First-principles data

With DFT-r2SCAN, we obtain for RbF3 (space group P212121) an average electron effective mass of 28.00 mₑ.
With r²SCAN+U+rVV10, we obtain for KScVCl6 (space group P-31c) an energy above the hull (EAH) of 6 meV/atom and a calculated density of 2.37 g cm⁻³.
Calculations on pyrochlore Y2Pt2O7 with DFT-HSE06 yield a formation enthalpy of -2.1 eV/atom.
With DFT-r2SCAN, we obtain for RbNaTiO3 (space group C2/c) an average electron effective mass of 2.30 mₑ.
Calculations on a Pd3Cu/a-ZrO2 gate stack with r²SCAN with HSE06 band edges (remark: a learned potential made the glass; doubtful) yield a Schottky barrier Φp of 3.098 eV.
Calculations on Sc2ZrRu3Ge3 (space group Amm2) with DFT-r2SCAN (remark: metallic, and in good metals electrons carry most of the heat) yield a B/G of 1.86, a longitudinal sound velocity vL of 6.04 km s⁻¹, a transverse wave speed cT of 3.38 km s⁻¹, a Debye velocity of 3.76 km s⁻¹, a θD of 442 K and a lower limit of lattice thermal conductivity of 1.1 W m⁻¹ K⁻¹.
With r²SCAN+rVV10, we obtain for ScBr2Cl (space group C2/m) a valence-band density-of-states effective mass of 1.4 mₑ, a VB effective density of states at 300 K of 4.2e+19 cm^-3 and an energy separation between the two highest valence bands of 0.28 eV.
With PET-MAD-S 1.6 (machine-learned potential), we obtain for FrRbTiCl6 (space group F-43m) (remark: without LO-TO splitting) a top zone-centre optical mode of 324 cm⁻¹.
Calculations on neutral interstitial Mg in MgCu2SiS2Se2 (space group C2) (32-atom cell) with DFT-HSE06 yield a calculated largest eigenvalue gap in the neighborhood of the Fermi level of 1.572 eV and a calculated HOMO-LUMO gap of 1.572 eV.
Calculations on Ca3In2Ge3O12 (space group Ia-3d) with DFT-HSE06 yield a total magnetic moment per atom of 0.0 μ_B/atom.
With r²SCAN+rVV10 shifted to the HSE06 gap, we obtain for KNaHg2Br6 (space group R-3) a n(0) of 1.85, an ion-clamped dielectric constant of 3.43, a 589 nm refractive index of 1.92, an optical anisotropy Δn in the long-wavelength limit of 0.264, a refractive-index anisotropy at 589 nm of 0.316 and an Abbe number (νd) of 16.
Calculations on LuY3Ti4O14 (space group C2/c) with DFT-r2SCAN yield a bulk modulus K of 204 GPa.
With DFT-r2SCAN, we obtain for vesignieite BaCu3V2O8(OH)2 (space group C2/m) a total magnetic moment per atom of 0.0 μ_B/atom.
With DFT-r2SCAN, we obtain for YScMn2Si2C (space group Cm) a 4d orbital population per Y atom (occupied states) of 2.2, a 3d orbital population per Sc atom (occupied states) of 1.8, a centre of gravity of the occupied Sc 3d states with respect to the Fermi energy of -2.38 eV, a 3d orbital population per Mn atom (occupied states) of 5.8, a centre of gravity of the occupied Mn 3d states with respect to the Fermi energy of -2.76 eV and a 3p orbital population per Si atom (occupied states) of 3.2.
Calculations on BiTeF (space group P3m1) with PBEsol+D3(BJ) (remark: doubtful: it relaxed to a cell whose proportions differ from the given one's by over 8%) yield a calculated band-gap energy of 0.9 eV.
Calculations on the Na6CoS4 (11-20) surface (space group P63mc) (Na (out of NaS) termination above S (out of NaS), Na, Na2CoS2, Na, NaS, NaS and Na) with DFT-r2SCAN yield a surface relaxation Δz of the outer Na atoms (relative to the slab center, outward positive) of -0.10 Å.
Calculations on Rh3Se8 on 4H-SiC (000-1) with r²SCAN with HSE06 band edges (remark: this method failed its lab check) yield a Schottky barrier Φn of 1.81 eV and a Schottky barrier Φp of 1.33 eV.
With DFT-r2SCAN, we obtain for Ti2Ta3Nb2 (space group C2/m) an average Bader volume of Ti of 11.8 Å^3, an average Bader volume of Ta of 21.1 Å^3 and an average Bader volume of Nb of 18.6 Å^3.
Calculations on the Pb2CdSTe2 (11-20) surface (space group P-3m1) (13.0 Å film) with HISS+SOC (remark: doubtful: the cells may differ in a second way, such as a distortion that only some of them made, so their differences needn't come from the stated change) yield a conduction band minimum below the vacuum level of 3.9 eV.
Calculations on Zr5ZnSb2 (space group Cmcm) with r²SCAN+rVV10 yield an average volume per atom of 22 Å³ per atom.
Calculations on a vacant In site neighboring an interstitial H atom in bixbyite In2O3 (space group Ia-3) with DFT-HSE06 (remark: the host may rearrange around v_In–H_i(+2); shallow levels aren't counted) yield a highest stable charge state q_max of 2 e.
With DFT-PBEsol, we obtain for YScIn2N4 (space group I-4m2) an average electron effective mass of 0.19 mₑ.
Calculations on CoNi2Rh3Al6 (space group Pm) with r²SCAN+rVV10 yield a total magnetic moment per atom of 0.1 μ_B/atom.
With DFT-r2SCAN, we obtain for Fe-Ta-Co metallic glass (20 at.% Ta and 13 at.% Co, balance Fe) (remark: a learned potential made the glass; some cells are partly ordered) a harmonic vibrational heat capacity per unit mass at 100 K of 0.179 J g⁻¹ K⁻¹, a harmonic vibrational heat capacity per unit mass at 150 K of 0.235 J g⁻¹ K⁻¹, a harmonic vibrational heat capacity per unit mass at 200 K of 0.263 J g⁻¹ K⁻¹, a harmonic vibrational heat capacity per unit mass at 250 K of 0.278 J g⁻¹ K⁻¹, a harmonic vibrational heat capacity per unit mass at 300 K of 0.287 J g⁻¹ K⁻¹ and a harmonic vibrational heat capacity per unit mass at 400 K of 0.296 J g⁻¹ K⁻¹.